ordered Al0.5Ga0.5N in #156 was studied in RPA@r2SCAN, where its energy relative to the P-3m1 order equals 3.573 meV/atom.